Computed values

Q: What does phonons at Γ and the response to a field (r2SCAN+rVV10) give for Rb₂CuTaTe₄ in #70?
A: The static permittivity entered in the AMSET transport calculation is 8.9 and the effective polar phonon energy is 10 meV.

Q: What does phonons at Γ and the response to a field (r2SCAN) give for marcasite-type RuSb2 in Pnnm?
A: The static permittivity entered in the AMSET transport calculation is 34.2 and the effective polar phonon energy is 29 meV.